{"formula": "La2O2Se", "sg": "P-3m1", "case": "Mg on La's site", "xc": "r²SCAN with HSE06 band edges", "remark": "further charges may be stable", "no. of unpaired e⁻ (charge 0)": 1, "no. of unpaired e⁻ (charge -1)": 0.00}
{"formula": "Ag3BiF7", "sg": "Cm", "xc": "r²SCAN", "avg. Bader vol. (Ag) [Å3]": 18.9, "avg. Bader vol. (Bi) [Å3]": 17.6, "avg. Bader vol. (F) [Å3]": 14.0}
{"formula": "low-temperature lithium orthoarsenate", "case": "calculated at 600 K", "xc": "r²SCAN", "phonon frequency at which cumulative κ_lat reaches 50% of the total [cm⁻¹]": 84, "phonon frequency at which cumulative κ_lat reaches 90% of the total [cm⁻¹]": 244}
{"formula": "Cd2NiC10N4O8H14Cl4", "sg": "P-1, #2", "xc": "LDA", "ΔEf [eV/atom]": -0.79}
{"formula": "(101)-oriented TaNi3Pt4 surface", "sg": "I4/mmm, #139", "case": "top layer a half layer of Ni, then Pt, Ni, Pt and Ta", "xc": "r²SCAN", "vacuum work function [eV]": 4.91}
{"formula": "Mg3PN", "sg": "R-3c, #167", "xc": "r²SCAN", "remark": "has imaginary modes", "phonon ω_min (imaginary modes negative) [cm⁻¹]": -46, "upper limit of the phonon spectrum [cm⁻¹]": 637, "highest long-wavelength LO phonon frequency ωLO [cm⁻¹]": 637}
{"formula": "Cr8Ru", "sg": "I4/mmm, #139", "case": "(001) biaxial strain, ε = +1.5%", "xc": "r²SCAN", "cell volume per atom [Å³ per atom]": 11.8}
{"formula": "kaolinite (Al2Si2O5(OH)4)", "xc": "r²SCAN and r²SCAN+rVV10", "remark": "signs depend on the cell's orientation", "41 component of the linear electro-optic tensor r [pm/V]": 0.05, "23 component of the linear electro-optic tensor r [pm/V]": -0.03, "42 component of the linear electro-optic tensor r [pm/V]": -0.02, "11 component of the linear electro-optic tensor r [pm/V]": 0.02, "22 component of the linear electro-optic tensor r [pm/V]": 0.00, "51 component of the linear electro-optic tensor r [pm/V]": 0.00}
{"formula": "RbFeO6Cl", "sg": "P312, #149", "xc": "GGA-PBEsol", "minimum optical phonon frequency ω_min at the Γ point (imaginary modes negative) [cm⁻¹]": 70.12}
{"formula": "Er3CoI3", "sg": "P2_1/m, #11", "xc": "r²SCAN+rVV10", "ΔEf [eV/atom]": -1.03}
{"formula": "PbPdO2 (lead palladium oxide)", "sg": "Imma, #74", "xc": "r²SCAN", "ε″ (interband, 0.5 eV)": 0.00, "ε″ (interband, 0.75 eV)": 0.26, "ε″ (interband, 1 eV)": 0.81, "ε″ (interband, 1.25 eV)": 1.1, "ε″ (interband, 1.5 eV)": 1.3, "ε″ (interband, 2 eV)": 3.9}
{"formula": "ZrTi", "sg": "Amm2, #38", "xc": "r²SCAN", "second-order elastic constant C11 [GPa]": 176, "second-order elastic constant C12 [GPa]": 86.9, "second-order elastic constant C13 [GPa]": 66.0, "second-order elastic constant C22 [GPa]": 136, "second-order elastic constant C23 [GPa]": 72.9, "second-order elastic constant C33 [GPa]": 164}